Computed values

compound  symmetry  functional  Br 4p orbital occupancy per atom  Br 4p-band center vs. VBM (occupied states) [eV]
calcium indium plutonium bromide (CaInPuBr6)  P-31c, No. 163  r2SCAN+U  5.5  -2.26